Simulation summary

Formula & Symmetry & Method & Hyperbolic spectral bandwidth Δ(ħω) [eV] & Mean imaginary dielectric constant ε₂ due to interband transitions at wavelengths of 800 to 2500 nm \\
\hline
Sc$_{4}$IrGa$_{3}$ & Pmm2 & r2SCAN & 0.00 & 39 \\
La$_{2}$Rh$_{3}$CuGe$_{4}$ & P$\bar{4}$m2 & r2SCAN & 0.00 & 41 \\
Ca$_{2}$Ga & Pnma & r2SCAN & 0.00 & 26 \\
Mg$_{2}$Ir$_{2}$Ga & P4/mbm & r2SCAN & 0.48 & 5.4 \\
Sr4RhCu3 & Pmm2 & r2SCAN & 0.00 & 24 \\
SrMg$_{11}$Rh & C2/m & r2SCAN & 0.00 & 52 \\
Y$_{3}$Au$_{4}$Ga$_{2}$ & C2/m & r2SCAN & 0.00 & 36 \\
Rb$_{2}$Pt$_{2}$Cd & R$\bar{3}$m & r2SCAN+rVV10 & 0.00 & 6.8 \\
Y6Ir2In & Immm & r2SCAN & 0.00 & 35 \\
Sc$_{2}$ZrS & R3m & r2SCAN & 0.00 & 29 \\
MgNbNi$_{6}$ & P4/mmm & r2SCAN & 0.00 & 45 \\
Nb2VW3Mo6 & Immm & r2SCAN & 0.00 & 36 \\
Ca2MgPt4Sn3 & P-4m2 & r2SCAN & 0.00 & 37 \\
LaCu$_{5}$In$_{7}$ & Imm2 & r2SCAN & 0.00 & 46 \\
ScHf$_{3}$Mo$_{8}$ & R3m & r2SCAN & 0.00 & 43 \\
ZrI$_{3}$ & P6$_{3}$/mcm & r2SCAN+rVV10 & 1.13 & 0.55 \\
Po$_{2}$Se$_{3}$ & C2/m & r2SCAN+rVV10 & 0.77 & 28 \\
Ti$_{6}$AlAs$_{2}$ & P$\bar{6}$2m & r2SCAN & 0.00 & 40 \\
ScMgPt$_{2}$Ga$_{4}$ & Amm2 & r2SCAN & 0.00 & 36 \\
BaCu$_{4}$SbAs$_{2}$ & P4/mmm & r2SCAN & 0.00 & 23 \\
Y$_{4}$HfN$_{5}$ & I4 & r2SCAN & 0.00 & 3.0 \\
LaAsS & I4/mmm & r2SCAN & 1.81 & 5.1 \\
Sr$_{2}$Ag$_{3}$Ga$_{4}$Al & P$\bar{4}$m2 & r2SCAN & 0.00 & 37 \\
PtAu4 & I4/m & r2SCAN & 0.00 & 10 \\